Computed values

Er3InN (space group Pm-3m)
functional: r2SCAN
elastic shear modulus: 75.6 GPa
tensile modulus: 181 GPa
Poisson's coefficient ν: 0.20
crystal density: 9.89 g cm⁻³
bulk modulus (K): 99.7 GPa
universal anisotropy index A^U: 0.01

In2Sn2Se5 (space group C2/m)
functional: r2SCAN+rVV10
average volume of indium atoms by Bader partitioning: 22.2 Å³
average volume of tin atoms by Bader partitioning: 24.2 Å³
average volume of selenium atoms by Bader partitioning: 36.1 Å³

niobium manganese phosphide NbMnP$_{2}$ (space group Pnma, no. 62)
functional: r2SCAN
average volume of niobium atoms by Bader partitioning: 13.1 Å³
average volume of manganese atoms by Bader partitioning: 10.5 Å³
average volume of phosphorus atoms by Bader partitioning: 17.6 Å³

rhombohedral AlBiO$_{3}$ (space group R3c, no. 161), bismuth self-interstitial (Bi$_{\mathrm{i}}$)
functional: r2SCAN, against HSE06's band edges
donor transition level below the conduction band minimum: 0.28 eV
acceptor level position above E$_{v}$: 3.86 eV
distance of the deepest charge transition level from the closer band edge: 1.49 eV

tantalum vanadium germanide TaV$_{2}$Ge$_{2}$ (space group P4/mbm, no. 127)
functional: r2SCAN
length of lattice vector a: 6.711 Å
unit-cell edge length c: 3.284 Å
crystal density: 9.613 g cm⁻³
average distance from each atom to its closest neighbor: 2.533 Å
d$_{min}$(Ta–first shell): 2.620 Å
longest Ta bond length in the first coordination shell: 2.620 Å

Ac2Te3S2 (space group Cmcm)
functional: r2SCAN
magnetic moment: 0.00 μB/atom

sodium silver gallium telluride NaAgGa$_{2}$Te$_{4}$ (space group I-4, no. 82)
functional: PBEsol
bulk modulus B: 37 GPa

lanthanum chloromolybdate (LaMoO$_{4}$Cl) (space group C2/m, no. 12)
functional: r2SCAN
La 5d orbital occupancy per atom: 1.1
mean energy of the filled lanthanum 5d states measured from the valence band edge: -2.77 eV
La 4f orbital occupancy per atom: 0.2
mean energy of the filled lanthanum 4f states measured from the valence band edge: -1.84 eV
Mo 4d orbital occupancy per atom: 3.4
mean energy of the filled molybdenum 4d states measured from the valence band edge: -4.25 eV

YCu$_{3}$O$_{8}$Se$_{2}$Cl (space group Pmmn, no. 59)
functional: r2SCAN
effective density of states in the valence band at room temperature: 5.6e+19 cm⁻³
VB1–VB2 splitting in the spin channel of the VBM: 0.25 eV
splitting between the highest spin-up and highest spin-down valence states: 0.18 eV

La-Mg-Zn compound LaMg$_{9}$Zn$_{2}$ (space group I4$_{1}$/amd, no. 141)
functional: r2SCAN
interband part of Im ε(ω) at a photon energy of 0.5 eV: 88
interband part of Im ε(ω) at a photon energy of 0.75 eV: 80
interband part of Im ε(ω) at a photon energy of 1 eV: 80
interband part of Im ε(ω) at a photon energy of 1.25 eV: 63
interband part of Im ε(ω) at a photon energy of 1.5 eV: 41
interband part of Im ε(ω) at a photon energy of 2 eV: 21

Ag5H3F2 (space group C2/m)
functional: r2SCAN
average DOS within approximately ±0.2 eV of the Fermi level: 0.092 states/eV per atom

SmInSnBr6 (space group P312)
functional: r2SCAN+rVV10
remark: 4f levels left out
computed direct band gap: 3.11 eV
computed band gap with SOC: 2.87 eV
computed direct band gap with SOC: 3.04 eV

tungsten titanium tin sulfide WTiSn$_{2}$S$_{8}$ (space group C2/m, no. 12), neutral hydrogen interstitial (H$_{\mathrm{i}}$), 24-atom cell, from the pure elements
functional: r2SCAN+SOC
remark: doubtful: it includes the strain energy of another functional's geometry
E$_{f}$: 2.58 eV

BaSb2O6 (space group P-31m), interstitial Sb
functional: HSE06
remark: further charges may be stable
(+1/0) donor level above the valence band: 4.76 eV
(+1/0) donor level below the conduction band: 0.07 eV

Mn3CrS6 (space group R-3), at 300 K
functional: r2SCAN
remark: metallic, and in good metals electrons carry most of the heat; the lattice part leaves out scattering by electrons, so may be too high
κ$_{L}$: 2.4 W/(m·K)
k$_{L}$ (no isotope scattering): 2.4 W/(m·K)
κ$_{ph}$ with boundary scattering for 100 nm grains: 1.9 W/(m·K)
lattice thermal diffusivity: 1.2 mm²/s
constant-volume heat capacity: 2.07 MJ/(m³ K)
heat-capacity-weighted mean anharmonic linewidth relative to frequency (%): 3.2

CaIrO3 (space group Pnma), at 300 K
functional: r2SCAN
force from third-order IFCs as % of that from second-order IFCs at classical thermal displacements: 17
four-phonon percentage of the total scattering rate of heat-carrying phonons: 10
tunnelling contribution as a percentage of thermal conductivity: 4

palladium triphosphide (PdP$_{3}$) (space group Im-3, no. 204), arsenic-for-phosphorus substitution (As$_{\mathrm{P}}$), 1 in 24
functional: PBEsol
average DOS within approximately ±0.4 eV of the Fermi level: 0.383 states/eV per atom

barium platinum arsenide BaPt$_{4}$As$_{6}$ (space group C2/c, no. 15)
functional: HSE06 with spin–orbit coupling
intrinsic conductivity per relaxation time σ/τ at room temperature along the least conductive axis: 6e-06 ×10¹⁸ per Ω m s
intrinsic conductivity per relaxation time σ/τ at 600 K along the least conductive axis: 0.0094 ×10¹⁸ per Ω m s
intrinsic conductivity per relaxation time σ/τ at 900 K along the least conductive axis: 0.14 ×10¹⁸ per Ω m s

Nb$_{6}$Rb$_{3}$SBr$_{17}$ (space group C2/c, no. 15)
functional: r2SCAN+rVV10
computed energy band gap: 0.54 eV

Rb2K2HgP2 (space group R-3m)
functional: PBEsol
electron effective mass: 0.28 m₀

strontium calcium phosphide Sr$_{2}$CaP$_{2}$ (space group Cmc2$_{1}$, no. 36)
functional: r2SCAN and r2SCAN+rVV10
remark: signs depend on the cell's orientation
electronic contribution to the electro-optic coefficient r23: 0.61 pm/V
electronic contribution to the electro-optic coefficient r13: 0.25 pm/V
electronic contribution to the electro-optic coefficient r42: 0.60 pm/V
electronic contribution to the electro-optic coefficient r33: -0.62 pm/V
electronic contribution to the electro-optic coefficient r51: 0.24 pm/V

Y6Ru5Au (space group Immm), 99Ru Mössbauer spectrum
functional: r2SCAN
⟨δ⟩ relative to Ru metal: -0.19 mm/s

hexagonal Gd2O2S (space group P-3m1), at 300 K
functional: r2SCAN
frequency below which phonons contribute 50% of κ$_{L}$: 65 1/cm
frequency below which phonons contribute 90% of κ$_{L}$: 140 1/cm

lead titanium iodide PbTiI$_{6}$ (space group P-3m1, no. 164)
functional: r2SCAN+rVV10
crystal density: 4.74 g cm⁻³
energy above the lowest-energy combination of other phases: 18 meV per atom
cohesive energy: 2.88 eV/atom

Tl2ReBr6 (space group C2/m), sheet, 2 layers
functional: rVV10
remark: not the ground state
maximum site-projected spin moment: 2.061 Bohr magnetons

PtTl$_{2}$As$_{2}$S$_{6}$ (space group P-3, no. 147)
functional: HSE06
computed energy band gap: 1.51 eV

magnesium germanium phosphide (MgGeP$_{2}$) (space group P-4m2, no. 115)
functional: r2SCAN
min. optical phonon freq. at Γ (imag. as negative): 107.9 1/cm
κ$_{l}$,avg (300 K): 30.98 W/(m·K)
κ$_{L}$ perpendicular to c at room temperature: 34.98 W/(m·K)
κ$_{ph}$ ∥ c at room temperature: 22.99 W/(m·K)
lattice thermal conductivity (κ$_{xx}$ + κ$_{yy}$ + κ$_{zz}$)/3 at room temperature with one isotope per element: 33.14 W/(m·K)

rubidium holmium thulium oxide Rb$_{3}$HoTm$_{2}$O$_{6}$ (space group C2/m, no. 12)
functional: r2SCAN
remark: 4f levels left out
convex hull distance ΔE$_{hull}$: 1 meV per atom
crystal density: 7.17 g cm⁻³

Ca4Ni3(CN)2C (space group C2/m), temperature: 1600
functional: PET-MAD
CTE anisotropy Δα (max − min over a, b and c) between 300 K and 1600 K, from MD using a universal MLIP: 31.9 ppm/K

cubic Y$_{2}$O$_{3}$(110) deposited on tetragonal Si$_{3}$Ge(112) [diamond structure (110)]
functional: r2SCAN+rVV10 with HSE06 band edges
band offset VBM(Y$_{2}$O$_{3}$) − VBM(Si$_{3}$Ge): -4.11 eV
band offset CBM(Y$_{2}$O$_{3}$) − CBM(Si$_{3}$Ge): 0.74 eV

zinc diphosphide (ZnP$_{2}$) (space group Pna2$_{1}$, no. 33), mobile holes (h⁺)
functional: HSE06 with spin–orbit coupling
maximum power factor per unit relaxation time (PF/τ) at room temperature: 28 ×10¹⁰ W/(m K² s)
maximum power factor per unit relaxation time (PF/τ) at 600 K: 73 ×10¹⁰ W/(m K² s)
maximum power factor per unit relaxation time (PF/τ) at 900 K: 100 ×10¹⁰ W/(m K² s)

francium sodium iron chloride Fr$_{2}$NaFeCl$_{6}$ (space group Fm-3m, no. 225), neutral iron self-interstitial (Fe$_{\mathrm{i}}$), 30-atom cell
functional: r2SCAN
displacement d$_{max}$ of the most displaced host atom: 0.520 Å